First-principles data

According to r2SCAN+U+rVV10, trigonal Ni$_{2}$MgF$_{6}$ (space group P$\bar{3}$1m, trigonal) has a volume of the conventional unit cell (Z = 1) of 96.48 Å³. According to GGA-PBEsol, tetragonal In$_{2}$Pd (space group P4/nmm, tetragonal) has a volume of the conventional unit cell of 122.7 Å³, a number of atoms in the cell of 6 and a volume per atom of 20.44 Å³. According to GGA-PBEsol, KBiS2 (space group R-3m) (remark: doubtful: it relaxed to a cell whose proportions differ from the given one's by over 8%) has a volume of the conventional unit cell (hexagonal axes) of 318.8 Å³ and a number of formula units Z of 3. At the PET-MAD-S 1.6 (machine-learned potential) level, tetragonal Ta$_{2}$ZrHfSi$_{2}$ (space group I4mm, tetragonal) shows a volume of the conventional unit cell of 214.7 Å³ and a number of formula units Z of 2. According to r²SCAN, monoclinic Ir$_{2}$O$_{5}$ (space group C2/c, monoclinic) has a volume of the conventional unit cell of 296.5 Å³ and a number of formula units Z of 4. At the RPBE level, Cd4SO3 (space group Pm-3m) shows a volume of the conventional unit cell of 128.7 Å³ and a number of atoms in the cell of 8. At the r²SCAN level, tetragonal Al$_{5}$Ti (space group P4/nmm, tetragonal) shows a volume of the conventional unit cell of 189.5 Å³ and a number of atoms in the cell of 12. According to rMS-RPBEl, cubic PbSrO$_{3}$ (space group Pm$\bar{3}$m, cubic) has a volume of the conventional unit cell (5 atoms) of 79.48 Å³. According to PET-MAD-S 1.6 (machine-learned potential), TaZr2Si3C6 (space group P3m1) has a volume of the conventional unit cell of 155.5 Å³ and a number of formula units Z of 1. According to PET-OMat-S (machine-learned potential), ilmenite-type SnMgO$_{3}$ has a volume of the conventional unit cell (hexagonal axes) of 352.0 Å³ and a number of formula units Z of 6. According to HSE, SrCaCu2P2 (space group Pnnm) has a volume of the conventional unit cell of 237.4 Å³ and a number of atoms in the cell of 12. At the optPBE-vdW level, monoclinic SnCa$_{2}$Te$_{3}$ (space group C2/m, monoclinic) shows a volume of the conventional unit cell (12 atoms) of 400.5 Å³ and a volume per atom of 33.37 Å³. According to DFT-LDA, tetragonal Ga$_{5}$IrTa (space group P4/mmm, tetragonal) has a volume of the conventional unit cell of 111.2 Å³ and a number of atoms in the cell of 7. At the BLYP level, cubic MoNa$_{2}$O$_{4}$ shows a volume of the conventional unit cell of 805.2 Å³ and a number of atoms in the cell of 56. At the vdW-DF3-opt2 level, tetragonal ordered ZnCuAs$_{0.75}$P$_{0.25}$ (space group I4mm, tetragonal) shows a volume of the conventional unit cell of 365.8 Å³ and a number of atoms in the cell of 24. According to r2SCAN+rVV10, CsTlK2I4 (cesium thallium potassium iodide) (space group P2/m) has a volume of the conventional unit cell of 370.2 Å³ and a number of atoms in the cell of 8.